Computed values

GdLaO2 [R-3m] was studied in DFT (r2SCAN), where its bulk modulus equals 123 GPa.
CKO5Pu [P63/mmc] was studied in DFT (r2SCAN), where its bulk modulus equals 40 GPa.
Within DFT (LDA), Cd2HgZn3Te6 [P31m] is found to have a bulk modulus of 51 GPa.
iron(II) oxide [Pm-3m] was studied in r²SCAN+U, where its bulk modulus equals 168 GPa. When FeO (Fm-3m) is measured, the bulk modulus is 154 GPa (298 K, isothermal).
Within DFT (r2SCAN), GePtY [Pmmn] is found to have a bulk modulus of 129 GPa.
Ca3Ag2Ge [P-3m1] was studied in DFT (r2SCAN), where its bulk modulus equals 45 GPa.
Within MACE-MPA-0+D3(BJ) (machine-learned potential), AgBGeO4 [I-4] is found to have a bulk modulus of 115 GPa.
Y2ScIn3Se6 [C2/m] was studied in r²SCAN+rVV10, where its bulk modulus equals 44 GPa.
Within DFT (r2SCAN), Hf2FeIr9 [P4/mmm] is found to have a bulk modulus of 302 GPa.
La4N3F [Cmmm] was studied in r²SCAN+rVV10, where its bulk modulus equals 121 GPa.
Within r²SCAN+rVV10, C18H28Br2 [P-1] is found to have a bulk modulus of 13 GPa.
NiRh3Zn4 [P4/mmm] was studied in DFT (r2SCAN), where its bulk modulus equals 189 GPa.
AuIr2Zn3Zr3 [P-62m] was studied in DFT (r2SCAN), where its bulk modulus equals 156 GPa.
Within r²SCAN+rVV10, IrSb2Sc6 [P-62m] is found to have a bulk modulus of 86 GPa.
AuBa2CuO4 [P4/mmm] was studied in DFT-PBEsol, where its bulk modulus equals 76 GPa.
AgNi2Zn3 [P4/mmm] was studied in DFT (r2SCAN), where its bulk modulus equals 138 GPa.
Within DFT (r2SCAN), MgCdO2 [R-3m] is found to have a bulk modulus of 154 GPa.
Within hybrid DFT (HSE06), AgNiPdSn2 [P3m1] is found to have a bulk modulus of 111 GPa.
Within rVV10, Zr2SSe2Te [P3m1] is found to have a bulk modulus of 34 GPa.
Within DFT (r2SCAN), WPd2 [Immm] is found to have a bulk modulus of 262 GPa.
Ba2HgS3 [Pnma] was studied in r²SCAN+rVV10, where its bulk modulus equals 47 GPa.
Within DFT (r2SCAN), BaLu2Te4 [Pnma] is found to have a bulk modulus of 44 GPa.
In7LaMg5 [Imm2] was studied in DFT (r2SCAN), where its bulk modulus equals 47 GPa.
rhenium dinitride [P21/c] was studied in DFT (r2SCAN), where its bulk modulus equals 408 GPa.
Al2PtRh [I4/mmm] was studied in DFT (r2SCAN), where its bulk modulus equals 212 GPa.
Within DFT (r2SCAN), Mn2NiTe4 [Fd-3m] is found to have a bulk modulus of 52 GPa.
B3N2As [R32] was studied in GFN1-xTB (tight binding) (remark: doubtful: it relaxed to a cell whose proportions differ from the given one's by over 8%), where its bulk modulus equals 75 GPa.
AgSbTeO6 [Pna21] was studied in DFT (r2SCAN), where its bulk modulus equals 121 GPa.
Within DFT (r2SCAN), magnesium metasilicate ilmenite is found to have a bulk modulus of 212 GPa. When it is measured, the bulk modulus is 212 GPa (ilmenite, adiabatic).
hexagonal cobalt(II) oxide was studied in r²SCAN+U, where its bulk modulus equals 144 GPa. Measurements on CoO (NaCl type, Fm-3m) find a bulk modulus of 185 GPa.
B6Hf4In2N2PbTi3 [P3m1] was studied in DFT (r2SCAN), where its bulk modulus equals 121 GPa.
Within hybrid DFT (HSE06), Ir3PdY4 [P4/mmm] is found to have a bulk modulus of 128 GPa.